First-principles data

compound	symmetry	system	experimental value	method	remark	result
rhombohedral Mg3ZnV2O8	R-3m, No. 166	uniaxial strain ε = +2.4% along [0001]	-	r²SCAN	-	net spin moment 0.14 μB/atom
rhombohedral Ca2Pd2Au15	R-3m, No. 166	-	-	r²SCAN	-	theoretical band gap with SOC 0.00 eV
La2PS	Pmmn	-	-	r2SCAN+rVV10	-	La-5d N(E_F) per eV per La atom 0.52; La-4f N(E_F) per eV per La atom 0.096; P-3p N(E_F) per eV per P atom 0.079; S-3p N(E_F) per eV per S atom 0.048
AuGa	Pnma	-	-	MACE-MPA-0 (machine-learned potential)	-	lowest ω_opt(Γ) (< 0 if imaginary) 41.58 1/cm
monoclinic Rb2U2HfTe6	C2/m, No. 12	-	-	r2SCAN+rVV10	-	5s orbital population per Te atom (occupied states) 1.7; band center ε_5s − E_F of occupied Te states -11.37 eV; 5p orbital population per Te atom (occupied states) 4.6; band center ε_5p − E_F of occupied Te states -2.99 eV
PuTe	Fm-3m	-	density = 10.33 g/cm³ (NaCl type, from X-ray cell)	r2SCAN+rVV10	-	calculated density 9.91 g/cc
monoclinic AgCdInSe3	Cm, No. 8	V_Ag, defect formation energy minimized over growth conditions	-	r2SCAN+rVV10 with HSE06 band edges	further charges may be stable	formation energy with the Fermi level at midgap 0.46 eV
CoGe4	P3121	-	-	PBEsol	-	bulk modulus K 108 GPa